Calculated properties

crystal & symmetry & functional & total spin mag. moment incl. SO coupling [μB per formula unit] \\
\hline
tetragonal U3Si & - & r²SCAN & 1.36 \\
Ta2Co3Si & P63/mmc & r²SCAN & 0.27 \\
Sc6Cu2Au & Immm & r²SCAN & 0.55 \\